[HSE06] Cu3Mo2O8(OH)2 (P-1): theoretical least direct gap = 3.83 eV
[HSE06] Tl₂Sc₂PaSe₆ (C2/m): theoretical least direct gap = 1.95 eV
[HSE06] BaLaMgNbO₆ (F4̄3m): theoretical least direct gap = 4.77 eV, theoretical band gap with spin-orbit coupling = 4.76 eV
[HSE06] Ni(IO₃)₂·2H₂O (Pbca): theoretical least direct gap = 3.82 eV, theoretical band gap with spin-orbit coupling = 3.74 eV
[HSE06] Cs₂ScHfO₃N (P2₁/m): theoretical least direct gap = 4.31 eV
[HSE06] C₂₂H₃₂Cl₂Cu₂N₆O₁₀ (P1̄): theoretical least direct gap = 3.23 eV
[HSE06] ZnTeI (C2/m): theoretical least direct gap = 2.04 eV, theoretical band gap with spin-orbit coupling = 1.83 eV, theoretical least direct gap with spin-orbit coupling = 1.95 eV
[r2SCAN+U] Sr₂CrOsO₆ (I4/m): theoretical least direct gap = 1.59 eV
[HSE06+D3] SO₂ (Imm2): theoretical least direct gap = 5.01 eV, density = 1.85 g/cm³, energy above competing phases = 24 meV/atom; vs experiment: SO2 (phase not stated): density = 1.9 g/cm³
[GW (G0W0 from r2SCAN)] α-GaGeTe: theoretical least direct gap = 1.11 eV, quasiparticle weight at valence top = 0.77, quasiparticle weight at conduction bottom = 0.77, theoretical band gap with spin-orbit coupling = 1.04 eV, theoretical least direct gap with spin-orbit coupling = 1.04 eV
[mBJ] Cs₂ZnSn₃Se₈ (P2₁2₁2₁), r2SCAN+rVV10 optimized structure: theoretical least direct gap = 1.86 eV; vs experiment: band gap = 2.12 eV (orthorhombic)
[HSE06] Cs₂InSe₂I (I4̄m2): theoretical least direct gap = 2.33 eV, theoretical band gap with spin-orbit coupling = 2.20 eV
[HSE06] Tl₂AgVCl₆ (C2/m): theoretical least direct gap = 2.67 eV, theoretical band gap with spin-orbit coupling = 2.61 eV
[r2SCAN+rVV10] LiTlYBr₅ (C2/c): theoretical least direct gap = 4.05 eV, theoretical band gap with spin-orbit coupling = 3.82 eV
[HSE06] LiLa₄NiO₈ (Cmmm): theoretical least direct gap = 3.64 eV
[HSE06] MgZrI6 (P-31c): theoretical least direct gap = 2.52 eV
[HSE06] hematophanite (Pb₄Fe₃O₈Cl): theoretical least direct gap = 3.06 eV, theoretical band gap with spin-orbit coupling = 2.58 eV
[HSE06] clinopyroxene CaMgSi₂O₆: theoretical least direct gap = 7.01 eV
[HSE06] C₁₈H₃₀Ni₂O₂₄Zn (C2): theoretical least direct gap = 4.52 eV
[GW (G0W0 from r2SCAN)] Ca3Ga3SbSi2O14 (P321): theoretical least direct gap = 6.69 eV, quasiparticle weight at valence top = 0.79, quasiparticle weight at conduction bottom = 0.85, theoretical band gap with spin-orbit coupling = 6.62 eV, theoretical least direct gap with spin-orbit coupling = 6.69 eV
[HSE06] Na₂ErYSe₄ (P2/m) (remark: 4f levels left out): theoretical least direct gap = 2.66 eV
[r2SCAN+U] AgCo₂O₄ (P2/c): theoretical least direct gap = 1.14 eV
[HSE06] SrTcO3 (Pnma): theoretical least direct gap = 2.71 eV
[HSE06] CoSI (C2/m): theoretical least direct gap = 1.69 eV, theoretical band gap with spin-orbit coupling = 1.13 eV, theoretical least direct gap with spin-orbit coupling = 1.64 eV